{"compound": "sinoite (Si2N2O)", "system": "vacancy–carbon complex (VO–CN)", "method": "PBE0", "binding energy (positive if they attract) (C_N(0) + v_O(+2) → C_N–v_O(+2)) [eV]": 0.05, "binding energy (positive if they attract) (C_N(0) + v_O(+1) → C_N–v_O(+1)) [eV]": 1.15, "binding energy (positive if they attract) (C_N(0) + v_O(0) → C_N–v_O(0)) [eV]": 0.24, "binding energy (positive if they attract) (C_N(-1) + v_O(0) → C_N–v_O(-1)) [eV]": 0.24, "binding energy (positive if they attract) (C_N(-1) + v_O(-1) → C_N–v_O(-2)) [eV]": -0.43}
{"compound": "2H-MoS2", "space_group": "P6_3/mmc, #194", "system": "vacancy–niobium complex (VMo–NbMo)", "method": "HSE", "binding energy (positive if they attract) (Fermi level at the valence band's top) [eV]": 0.43, "binding energy (positive if they attract) (Fermi level at mid-gap) [eV]": -0.20, "binding energy (positive if they attract) (between neutral defects) [eV]": 0.43}
{"compound": "baddeleyite-type HfO2", "system": "silicon–barium complex (SiHf–BaHf)", "method": "PBE0", "remark": "the host may rearrange around Ba_Hf–Si_Hf(0); the host may rearrange around Ba_Hf(0)", "binding energy (positive if they attract) (Ba_Hf(0) + Si_Hf(0) → Ba_Hf–Si_Hf(0)) [eV]": 2.07}
{"compound": "4H-SiC", "system": "fluorine–boron complex (FC–BSi)", "method": "r²SCAN", "binding energy (positive if they attract) (B_Si(-1) + F_C(+3) → B_Si–F_C(+2)) [eV]": 3.07, "binding energy (positive if they attract) (B_Si(-1) + F_C(+1) → B_Si–F_C(0)) [eV]": 1.78}
{"compound": "h-BN", "system": "vacancy–carbon complex (VB–CN)", "method": "PBE0", "remark": "C_N–v_B can rearrange into a lower defect; v_B can rearrange into a lower defect", "binding energy (positive if they attract) (C_N(0) + v_B(-1) → C_N–v_B(-1)) [eV]": 1.48, "binding energy (positive if they attract) (C_N(-1) + v_B(-1) → C_N–v_B(-2)) [eV]": 0.38}
{"compound": "beta-Ga2O3", "space_group": "C2/m, #12", "system": "titanium–nitrogen complex (TiGa–NO)", "method": "r²SCAN", "remark": "N_O–Ti_Ga(+4) may not be converged", "binding energy (positive if they attract) (N_O(+3) + Ti_Ga(+1) → N_O–Ti_Ga(+4)) [eV]": -1.53}
{"compound": "cubic Y2O3", "space_group": "Ia-3", "system": "Ca on Y's site next to a vacancy of Y", "method": "PBE0", "remark": "Ca_Y–v_Y(+2) can rearrange into a lower defect; the host may rearrange around Ca_Y–v_Y(+2); the host may rearrange around v_Y(+2); a lower state of v_Y(+2) may be missing", "binding energy (positive if they attract) (Ca_Y(0) + v_Y(+2) → Ca_Y–v_Y(+2)) [eV]": 0.46}
{"compound": "bixbyite In2O3", "system": "fluorine–magnesium complex (F_i–Mg_In)", "method": "r²SCAN", "remark": "Mg_In–F_i(0) can rearrange into a lower defect; Mg_In–F_i can rearrange into a lower defect; F_i can rearrange into a lower defect", "binding energy (positive if they attract) (Mg_In(0) + F_i(0) → Mg_In–F_i(0)) [eV]": 1.38}
{"compound": "GaN", "system": "cadmium–boron complex (CdGa–BGa)", "method": "HSE", "binding energy (positive if they attract) (Fermi level at the valence band's top) [eV]": 0.36, "binding energy (positive if they attract) (Fermi level at mid-gap) [eV]": 0.24, "binding energy (positive if they attract) (Fermi level at the conduction band's bottom) [eV]": 0.24, "binding energy (positive if they attract) (between neutral defects) [eV]": 0.37}
{"compound": "alpha-Al2O3", "space_group": "R-3c", "system": "C on Al's site next to C on O's site", "method": "PBE0", "remark": "the host may rearrange around C_Al–C_O(+4); a level of C_Al–C_O may be missing", "binding energy (positive if they attract) (C_Al(+1) + C_O(+3) → C_Al–C_O(+4)) [eV]": 3.13}
{"compound": "monoclinic ZrO2", "space_group": "P2_1/c, #14", "system": "nitrogen–aluminum complex (NO–AlZr)", "method": "r²SCAN", "remark": "Al_Zr–N_O(+4) has rearranged away from the named sites", "binding energy (positive if they attract) (Al_Zr(0) + N_O(+4) → Al_Zr–N_O(+4)) [eV]": 2.89}
{"compound": "zinc-blende SiGe", "system": "tin–carbon complex (SnGe–CSi), ordered alloy structure", "method": "HSE", "remark": "C_Si–Sn_Ge(0) can rearrange into a lower defect; C_Si(0) can rearrange into a lower defect; Sn_Ge(0) can rearrange into a lower defect", "binding energy (positive if they attract) (C_Si(0) + Sn_Ge(0) → C_Si–Sn_Ge(0)) [eV]": 0.35}
{"compound": "β-Si3N4", "system": "magnesium–germanium complex (MgSi–GeSi)", "method": "HSE", "binding energy (positive if they attract) (between neutral defects) [eV]": 0.11}
{"compound": "Si", "system": "aluminum-vacancy complex (VSi–AlSi)", "method": "HSE", "remark": "the host may rearrange around v_Si(-2)", "binding energy (positive if they attract) (Fermi level at the conduction band's bottom) [eV]": 0.92}
{"compound": "HfZrO4", "space_group": "Pc", "system": "Mg on Hf's site next to Y on Zr's site, an ordered alloy", "method": "HSE", "binding energy (positive if they attract) (Mg_Hf(-2) + Y_Zr(-1) → Mg_Hf–Y_Zr(-3)) [eV]": -0.24}
{"compound": "AlN", "system": "titanium–silicon complex (TiAl–SiAl)", "method": "PBE0", "binding energy (positive if they attract) (Si_Al(+1) + Ti_Al(+1) → Si_Al–Ti_Al(+2)) [eV]": -0.55, "binding energy (positive if they attract) (Si_Al(+1) + Ti_Al(0) → Si_Al–Ti_Al(+1)) [eV]": 0.13, "binding energy (positive if they attract) (Si_Al(+1) + Ti_Al(-1) → Si_Al–Ti_Al(0)) [eV]": 0.71}
{"compound": "zinc-blende GaAs", "space_group": "F-43m", "system": "B on Ga's site next to interstitial Li", "method": "HSE", "binding energy (positive if they attract) (B_Ga(0) + Li_i(+1) → B_Ga–Li_i(+1)) [eV]": -0.10}
{"compound": "alpha-quartz SiO2", "system": "copper–nitrogen complex (Cu_i–N_O)", "method": "HSE", "binding energy (positive if they attract) (N_O(0) + Cu_i(+2) → N_O–Cu_i(+2)) [eV]": 0.80, "binding energy (positive if they attract) (N_O(0) + Cu_i(+1) → N_O–Cu_i(+1)) [eV]": 1.48, "binding energy (positive if they attract) (N_O(-1) + Cu_i(+1) → N_O–Cu_i(0)) [eV]": 2.32}
{"compound": "CuAu-I ordered InGaAs2", "space_group": "P-4m2", "system": "S on As's site next to Si on Ga's site, an ordered alloy", "method": "r²SCAN", "binding energy (positive if they attract) (S_As(+1) + Si_Ga(+1) → S_As–Si_Ga(+2)) [eV]": -0.51}